Simulation summary

crystal, space group, functional, resistivity–mean free path product along the worst axis [×10⁻¹⁶ Ω m²]
Ba4Mg3Ga, #123, r2SCAN, 32.9